DFT results

tetragonal Cd15Hg8Mg8PbSe32 (space group #81); HSEsol; volume of the conventional unit cell (64 atoms) 1780 Å³; volume per atom 27.81 Å³